Simulation summary

crystal & space group & case & expt. & method & result \\
\hline
ThMn$_3$CoB & P6/mmm & - & - & r2SCAN meta-GGA & volumetric mass density 8.85 g/cm³; crystal binding energy relative to isolated atoms 4.59 eV atom⁻¹; DOS at the Fermi level 0.69 per eV per atom \\
Na$_2$LiAuO$_2$ & Fmmm & - & - & r2SCAN meta-GGA & volumetric mass density 4.90 g/cm³; formation energy with respect to competing phases 37 meV/atom; crystal binding energy relative to isolated atoms 3.43 eV atom⁻¹ \\
Ba3GaGeH5 & R3m & - & - & r2SCAN meta-GGA & volumetric mass density 4.42 g/cm³; formation energy with respect to competing phases 29 meV/atom; crystal binding energy relative to isolated atoms 3.05 eV atom⁻¹ \\
LiScHf$_2$N$_4$ & I-4m2 & - & - & r2SCAN meta-GGA & volumetric mass density 8.63 g/cm³; crystal binding energy relative to isolated atoms 6.51 eV atom⁻¹; DOS at the Fermi level 0.05 per eV per atom \\
As$_2$PoTe$_2$ & Pnma & - & - & r2SCAN+rVV10 & volumetric mass density 6.45 g/cm³; formation energy with respect to competing phases 77 meV/atom; crystal binding energy relative to isolated atoms 2.65 eV atom⁻¹ \\
Sb$_5$Te$_4$ & C2/m & spin-unpolarized & - & r2SCAN meta-GGA & volumetric mass density 6.09 g/cm³; crystal binding energy relative to isolated atoms 2.51 eV atom⁻¹; DOS at the Fermi level 0.027 per eV per atom \\
YbSn & P4/mmm & - & - & r2SCAN meta-GGA & volumetric mass density 9.18 g/cm³; formation energy with respect to competing phases 13 meV/atom; crystal binding energy relative to isolated atoms 3.37 eV atom⁻¹; DOS at the Fermi level 0.61 per eV per atom \\
cesium tetrabromopalladate(II) (Cs$_2$PdBr$_4$) & I4/mmm & spin-unpolarized & - & r2SCAN+rVV10 & volumetric mass density 4.03 g/cm³; crystal binding energy relative to isolated atoms 3.07 eV atom⁻¹ \\
TlCaI$_3$ & Cmcm & - & - & r2SCAN+rVV10 & volumetric mass density 5.33 g/cm³; formation energy with respect to competing phases -2 meV/atom; crystal binding energy relative to isolated atoms 3.19 eV atom⁻¹ \\
Li2MgHfO4 & Imm2 & - & - & r2SCAN meta-GGA & volumetric mass density 5.93 g/cm³; formation energy with respect to competing phases 13 meV/atom; crystal binding energy relative to isolated atoms 5.81 eV atom⁻¹ \\
La2ThPb & P4/mmm & - & - & DFT (PBEsol) & volumetric mass density 9.83 g/cm³; DOS at the Fermi level 1.07 per eV per atom \\
PdCuZn & Cmmm & - & - & r2SCAN meta-GGA & volumetric mass density 9.86 g/cm³; crystal binding energy relative to isolated atoms 3.51 eV atom⁻¹; DOS at the Fermi level 0.255 per eV per atom \\
rucklidgeite (PbBi2Te4) & R-3m & - & density 7.93 g/cm³ (trigonal, X-ray density) & rev-vdW-DF2 & volumetric mass density 7.81 g/cm³; formation energy with respect to competing phases -9 meV/atom \\
luberoite (Pt$_5$Se$_4$) & - & - & density 12.79 g/cm³ (luberoite, measured specific gravity, synthetic) & r2SCAN meta-GGA & volumetric mass density 12.69 g/cm³; formation energy with respect to competing phases -39 meV/atom; crystal binding energy relative to isolated atoms 4.65 eV atom⁻¹; DOS at the Fermi level 0.31 per eV per atom \\
U$_2$CoOs & C2 & spin-unpolarized & - & r2SCAN meta-GGA & volumetric mass density 18.04 g/cm³; crystal binding energy relative to isolated atoms 6.05 eV atom⁻¹; DOS at the Fermi level 0.93 per eV per atom \\
AuSbTe & C2/m & - & - & DFT (PBEsol) & volumetric mass density 9.77 g/cm³; DOS at the Fermi level 0.35 per eV per atom \\
B2 Ir1 Os1 Y1 & #22 & no spin & - & r2SCAN meta-GGA & volumetric mass density 11.21 g/cm³; crystal binding energy relative to isolated atoms 7.07 eV atom⁻¹; DOS at the Fermi level 0.212 per eV per atom \\
PdSi$_2$As$_2$ & P2$_1$/c & - & - & DFT (PBEsol) & volumetric mass density 5.72 g/cm³; DOS at the Fermi level 0.28 per eV per atom \\
Fe$_2$V$_2$O$_5$(PO$_4$)$_2$ & C2 & - & - & r2SCAN+U & volumetric mass density 2.04 g/cm³ \\
CaCoSi & P4/nmm & - & - & r2SCAN meta-GGA & volumetric mass density 3.86 g/cm³; formation energy with respect to competing phases 8 meV/atom; crystal binding energy relative to isolated atoms 4.30 eV atom⁻¹; DOS at the Fermi level 0.43 per eV per atom \\
VRhAs & Pnma & - & - & r2SCAN meta-GGA & volumetric mass density 8.62 g/cm³; formation energy with respect to competing phases -49 meV/atom; crystal binding energy relative to isolated atoms 4.95 eV atom⁻¹ \\
Ba$_3$ZnS$_4$ & I-43m & - & - & r2SCAN meta-GGA & volumetric mass density 4.71 g/cm³; formation energy with respect to competing phases 165 meV/atom; crystal binding energy relative to isolated atoms 4.34 eV atom⁻¹ \\
MoOs$_6$Si$_3$ & P4mm & - & - & r2SCAN meta-GGA & volumetric mass density 16.44 g/cm³; formation energy with respect to competing phases 75 meV/atom; crystal binding energy relative to isolated atoms 7.01 eV atom⁻¹; DOS at the Fermi level 0.41 per eV per atom \\
Cs3CdBr5 & I4/mcm & - & - & r2SCAN meta-GGA & volumetric mass density 4.08 g/cm³; formation energy with respect to competing phases 3 meV/atom; crystal binding energy relative to isolated atoms 2.82 eV atom⁻¹ \\
GdZnSn & P3m1 & - & - & r2SCAN meta-GGA & volumetric mass density 7.92 g/cm³; formation energy with respect to competing phases 73 meV/atom; crystal binding energy relative to isolated atoms 3.51 eV atom⁻¹; DOS at the Fermi level 0.39 per eV per atom \\
LaIr$_3$B$_2$ & P6/mmm & - & - & r2SCAN meta-GGA & volumetric mass density 14.70 g/cm³; formation energy with respect to competing phases 41 meV/atom; crystal binding energy relative to isolated atoms 6.99 eV atom⁻¹; DOS at the Fermi level 0.31 per eV per atom \\
VCoGe & Pnma & - & - & r2SCAN meta-GGA & volumetric mass density 7.81 g/cm³; crystal binding energy relative to isolated atoms 4.70 eV atom⁻¹ \\
ScRh6Ir2 & Immm & - & - & r2SCAN meta-GGA & volumetric mass density 13.45 g/cm³; crystal binding energy relative to isolated atoms 5.90 eV atom⁻¹; DOS at the Fermi level 1.194 per eV per atom \\
CrFeCoGe & I-4m2 & - & - & r2SCAN meta-GGA & volumetric mass density 8.42 g/cm³; formation energy with respect to competing phases 169 meV/atom; crystal binding energy relative to isolated atoms 4.14 eV atom⁻¹; DOS at the Fermi level 0.39 per eV per atom \\
Ag$_3$GaBr$_4$ & Pm-3m & - & - & r2SCAN+rVV10 & volumetric mass density 5.98 g/cm³; formation energy with respect to competing phases 161 meV/atom; crystal binding energy relative to isolated atoms 2.72 eV atom⁻¹; DOS at the Fermi level 0.03 per eV per atom \\
K$_2$CoO$_3$ & C2/m & - & - & r2SCAN+rVV10 & volumetric mass density 2.98 g/cm³; formation energy with respect to competing phases 35 meV/atom; crystal binding energy relative to isolated atoms 4.06 eV atom⁻¹ \\
Zn$_2$GeS$_4$ & I-42m & - & - & DFT (PBE) & volumetric mass density 3.58 g/cm³; formation energy with respect to competing phases 16 meV/atom; crystal binding energy relative to isolated atoms 3.20 eV atom⁻¹ \\